Calculated properties

Within PBEsol with the coupling to phonons, YAlC (Cmcm, #63) is found to have a γ of 1.13 mJ/(mol K²).